Simulation summary

Ca2PtO4 in Pbca / r2SCAN / binding energy per atom relative to free atoms (SOC included): 5.14 eV atom⁻¹
YWN3 in Pmc21 / r2SCAN / binding energy per atom relative to free atoms (SOC included): 6.38 eV atom⁻¹